Formula	Space group	System	Method	Result
Au3Br6CsNa2	C2/m, No. 12	-	r2SCAN+SOC	ΔH_f -1.03 eV atom⁻¹
BaNi2P2	I4/mmm, No. 139	(101) slab, P termination above Ni	r²SCAN	mean tensile surface stress (τ_11 + τ_22)/2 1.1 N/m
Al3Ti	I4/mmm, No. 139	lanthanum on the titanium site (LaTi) (site 2 of 2), 25% La	r²SCAN	mean density of states in a window of roughly ±0.4 eV centred on E_F 0.406 states/eV per atom
Cl4FO2U2	Cmmm, No. 65	-	r2SCAN+U	Bader volume averaged over U sites 17.0 Å3; Bader volume averaged over O sites 17.3 Å3; Bader volume averaged over Cl sites 30.2 Å3; Bader volume averaged over F sites 15.8 Å3
AsNiO6Zn2	C2/c, No. 15	-	r2SCAN+U	E_hull 18 meV atom⁻¹; ρ 5.83 g/cc
Zn(0001) deposited on CaO(001) (rock salt structure)	-	-	r2SCAN+rVV10	interfacial distance 2.83 Å
GaAl4P5	I-4	+1.6% biaxial strain in the (001) plane, other dimensions held	SCAN	calculated E_g (direct) 2.515 eV
InK2Se4Tl	I-4, No. 82	-	HSE	calculated bandgap energy 1.68 eV
TiZr5	P-62m, No. 189	-	r²SCAN	imaginary part of the interband dielectric function at 0.5 eV 80; imaginary part of the interband dielectric function at 0.75 eV 58; imaginary part of the interband dielectric function at 1 eV 51; imaginary part of the interband dielectric function at 1.25 eV 42; imaginary part of the interband dielectric function at 1.5 eV 38; imaginary part of the interband dielectric function at 2 eV 28
Ir3La2NiSi4	P-4m2, No. 115	193Ir Mössbauer spectroscopy	r²SCAN	average isomer shift relative to Ir metal 1.02 mm/s
CuAlTe2	Pm	-	HSE06 with spin–orbit coupling	conductivity-to-relaxation-time ratio (undoped, most conductive direction, 600 K) 1.5e-05 ×10¹⁸ per Ω m s; conductivity-to-relaxation-time ratio (undoped, most conductive direction, 900 K) 0.0021 ×10¹⁸ per Ω m s; σ/τ (no doping, second principal direction, T = 600 K) 1.1e-05 ×10¹⁸ per Ω m s; σ/τ (no doping, second principal direction, T = 900 K) 0.0017 ×10¹⁸ per Ω m s; electrical conductivity divided by relaxation time (undoped, third-best conducting axis, 600 K) 7.2e-06 ×10¹⁸ per Ω m s; electrical conductivity divided by relaxation time (undoped, third-best conducting axis, 900 K) 0.0011 ×10¹⁸ per Ω m s
Ca3In2Si4	C2/m	-	r²SCAN	mean ε2 over 800–2500 nm (interband only, no Drude term) 14
MnCo	Pm-3m	+1.2% biaxial strain in the (110) plane	r²SCAN	lowest ω_opt(Γ) (< 0 if imaginary) 262.6 1/cm
cubic GaSb(100)/cubic CuI(100), lattice match 2	-	-	r2SCAN+rVV10	minimum film–substrate interatomic distance 2.47 Å
zuktamrurite (FeP2)	-	-	r²SCAN	optical dielectric constant calculated with r2SCAN 18.27
O7SnTiY2	Imma, No. 74	-	r²SCAN	5p orbital population per Sn atom (occupied states) 0.9; barycentre of the filled part of the Sn 5p band referenced to the valence band edge E_v -3.84 eV; 2p orbital population per O atom (occupied states) 5.0; barycentre of the filled part of the O 2p band referenced to the valence band edge E_v -2.19 eV